Calculated properties

We ran r²SCAN on hexagonal La₃CoAl₃Si₂ (No. 189) and found that its net spin moment is 0.0 μ_B/atom. When HgCd2SeS2 (I-4m2) is calculated with r²SCAN+rVV10, the net spin moment is 0.0 μ_B/atom.